Compound & Case & Method & Peak τ-scaled power factor σS²/τ at 300 K [×10¹⁰ W/(m K² s)] & Peak τ-scaled power factor σS²/τ at 600 K [×10¹⁰ W/(m K² s)] & Peak τ-scaled power factor σS²/τ at 900 K [×10¹⁰ W/(m K² s)] \\
\hline
trigonal V$_{2}$ErK$_{3}$O$_{8}$ & electron transport & HSE06 & 10 & 23 & 31 \\